Computed values

Crystal  Symmetry  Case  Method  Result
tetragonal TiRu4Si3  I41/amd, No. 141  -  a learned potential, harmonic, on a structure that the potential relaxed and DFT didn't  upper-to-lower edge frequency ratio of the lowest phonon band gap (machine-learning potential, 1 if no gap) 1; zero-point vibrational energy (ZPVE) from a machine-learning interatomic potential 46.6 meV/atom; vibrational contribution to the entropy at T = 298 K (ML potential) 187.2 J/(mol K)
ZnCr3Ge3Ta5N16  P1  -  a learned potential, harmonic, on a structure that the potential relaxed and DFT didn't  upper-to-lower edge frequency ratio of the lowest phonon band gap (machine-learning potential, 1 if no gap) 1; zero-point vibrational energy (ZPVE) from a machine-learning interatomic potential 77.1 meV/atom; vibrational contribution to the entropy at T = 298 K (ML potential) 476 J/(mol K)
triclinic RbH3P2O6  P-1, No. 2  -  a learned potential, harmonic, on a structure that the potential relaxed and DFT didn't  upper-to-lower edge frequency ratio of the lowest phonon band gap (machine-learning potential, 1 if no gap) 1.06; zero-point vibrational energy (ZPVE) from a machine-learning interatomic potential 137.8 meV/atom; vibrational contribution to the entropy at T = 298 K (ML potential) 206 J/(mol K)
orthorhombic InSi2P  Pmn21, No. 31  -  a learned potential, harmonic, on a structure that the potential relaxed and DFT didn't  upper-to-lower edge frequency ratio of the lowest phonon band gap (machine-learning potential, 1 if no gap) 1.05; zero-point vibrational energy (ZPVE) from a machine-learning interatomic potential 51.3 meV/atom; vibrational contribution to the entropy at T = 298 K (ML potential) 99.2 J/(mol K)
Gd2RuO5  Pnma  -  PET-OMat, harmonic, on a structure that the potential relaxed and DFT didn't  upper-to-lower edge frequency ratio of the lowest phonon band gap (machine-learning potential, 1 if no gap) 1.07; zero-point vibrational energy (ZPVE) from a machine-learning interatomic potential 54.0 meV/atom; vibrational contribution to the entropy at T = 298 K (ML potential) 192.8 J/(mol K)
monoclinic Y5Ga2Pb13  Pm, No. 6  element: Y  a learned potential, harmonic, on a structure that the potential relaxed and DFT didn't  upper-to-lower edge frequency ratio of the lowest phonon band gap (machine-learning potential, 1 if no gap) 1; zero-point vibrational energy (ZPVE) from a machine-learning interatomic potential 14.2 meV/atom; vibrational contribution to the entropy at T = 298 K (ML potential) 1048 J/(mol K); Y phonon band center (MLIP) 92 cm⁻¹; MLIP-predicted per-axis RMS thermal displacement of Y atoms at 298 K 0.148 Å
tetragonal CaBe5N4  I-4, No. 82  -  a learned potential, harmonic, on a structure that the potential relaxed and DFT didn't  upper-to-lower edge frequency ratio of the lowest phonon band gap (machine-learning potential, 1 if no gap) 1; zero-point vibrational energy (ZPVE) from a machine-learning interatomic potential 106.2 meV/atom; vibrational contribution to the entropy at T = 298 K (ML potential) 91 J/(mol K)
chalcopyrite LiGaTe2  I-42d  -  a learned potential, harmonic, on a structure that the potential relaxed and DFT didn't  upper-to-lower edge frequency ratio of the lowest phonon band gap (machine-learning potential, 1 if no gap) 1.15; zero-point vibrational energy (ZPVE) from a machine-learning interatomic potential 32.2 meV/atom; vibrational contribution to the entropy at T = 298 K (ML potential) 147.6 J/(mol K)
monoclinic Sc3WN5  P21/m, No. 11  -  PET-MAD, harmonic, on a structure that the potential relaxed and DFT didn't  upper-to-lower edge frequency ratio of the lowest phonon band gap (machine-learning potential, 1 if no gap) 1.01; zero-point vibrational energy (ZPVE) from a machine-learning interatomic potential 73.1 meV/atom; vibrational contribution to the entropy at T = 298 K (ML potential) 151.2 J/(mol K)
Hf2CO2  P21/m  -  PET-MAD, harmonic, on a structure that the potential relaxed and DFT didn't  upper-to-lower edge frequency ratio of the lowest phonon band gap (machine-learning potential, 1 if no gap) 1.12; zero-point vibrational energy (ZPVE) from a machine-learning interatomic potential 66.8 meV/atom; vibrational contribution to the entropy at T = 298 K (ML potential) 99.5 J/(mol K)
orthorhombic Ta2W2B  Cmcm, No. 63  -  a learned potential, harmonic, on a structure that the potential relaxed and DFT didn't  upper-to-lower edge frequency ratio of the lowest phonon band gap (machine-learning potential, 1 if no gap) 2.24; zero-point vibrational energy (ZPVE) from a machine-learning interatomic potential 45.7 meV/atom; vibrational contribution to the entropy at T = 298 K (ML potential) 136.0 J/(mol K)
hexagonal NiRh4Bi5  P63/mmc, No. 194  -  a learned potential, harmonic, on a structure that the potential relaxed and DFT didn't  upper-to-lower edge frequency ratio of the lowest phonon band gap (machine-learning potential, 1 if no gap) 1.06; zero-point vibrational energy (ZPVE) from a machine-learning interatomic potential 21.5 meV/atom; vibrational contribution to the entropy at T = 298 K (ML potential) 424 J/(mol K)